Calculations on Nb2Zn2Al (No. 65) with DFT-r2SCAN (remark: elastically unstable) yield a density of 7.21 g/cm³.

Calculations on HfO2-SiO2-Y2O3 glass (30.9 mol% SiO2 and 6.4 mol% Y2O3, balance HfO2) with r2SCAN+rVV10 (remark: a learned potential made the glass) yield a density of 6.88 g/cm³.

Calculations on Ba2As2S5 (No. 29) with r2SCAN+rVV10 yield a density of 4.08 g/cm³, an energy above competing phases of -39 meV/atom and a cohesive energy of 4.19 eV/atom.

With DFT-r2SCAN, we obtain for Tl2BaSe2 (No. 166) a density of 6.70 g/cm³, an energy above competing phases of 71 meV/atom and a cohesive energy of 3.41 eV/atom.

Calculations on La2VWN4 (No. 51) (SL with (m, n) = (2, 2)) with DFT-r2SCAN yield a density of 8.419 g/cm³, a mean distance to the nearest neighbour of 2.151 Å, a lattice constant a of 5.642 Å, a lattice constant b of 3.525 Å, a lattice constant c of 11.28 Å and a mean distance from W to its 4 nearest neighbours of 2.010 Å.

Calculations on RuReSiO8 (No. 20) with r2SCAN+rVV10 yield a density of 4.22 g/cm³, an energy above competing phases of 82 meV/atom and a cohesive energy of 5.61 eV/atom.

With r2SCAN+rVV10, we obtain for Nb2O5-Al2O3 glass (32 mol% Al2O3, balance Nb2O5) (remark: a learned potential made the glass) a density of 3.959 g/cm³, a Young's modulus of 75.283 GPa, a mean coordination of the cations of 5.172, a mean bond length of 1.908 Å and a formation energy of -2.929 eV/atom.

With DFT-r2SCAN, we obtain for SrSn2Sb2As4 (No. 164) a density of 5.91 g/cm³, a cohesive energy of 3.11 eV/atom and a states at Fermi level of 0.039 per eV per atom.

With r2SCAN+rVV10, we obtain for Bi4Sb3S (No. 6) a density of 8.19 g/cm³, an energy above competing phases of 94 meV/atom, a cohesive energy of 2.69 eV/atom and a states at Fermi level of 0.40 per eV per atom.

With r2SCAN+rVV10, we obtain for Pb15GdAsS15 (R-3m) a density of 7.56 g/cm³, an energy above competing phases of 11 meV/atom and a cohesive energy of 3.86 eV/atom.

Calculations on Ba2SnBi5 (No. 107) with DFT-PBEsol yield a density of 9.139 g/cm³, a mean distance to the nearest neighbour of 3.328 Å, a lattice constant a of 7.111 Å, a lattice constant c of 10.34 Å and a mean distance from the Sn site to its 4 nearest neighbours of 3.191 Å.

Calculations on VNbRh6 (No. 123) with DFT-r2SCAN yield a density of 11.32 g/cm³, a mean distance to the nearest neighbour of 2.674 Å, a lattice constant a of 5.410 Å, a lattice constant c of 3.815 Å and a mean distance from the Nb site to its 12 nearest neighbours of 2.721 Å.